bilayer with MoO$_3$ on top of ZrSSe by r2SCAN+rVV10 (remark: unreliable, as it has next to no gap) → interlayer binding energy 9.57 meV/Å²
bilayer with MoSTe on top of PtSeTe by r2SCAN+rVV10 → interlayer binding energy 15.74 meV/Å², interfacial distance 3.902 angstrom, interfacial dipole -0.112 eV
bilayer with CF on top of WS$_2$ by r2SCAN+rVV10 → interlayer binding energy 15.7 meV/Å², interfacial distance 3.02 angstrom
bilayer with WTeS on top of WS$_2$ by r2SCAN+rVV10 → interlayer binding energy 17.89 meV/Å², interfacial distance 3.375 angstrom, interfacial dipole 0.025 eV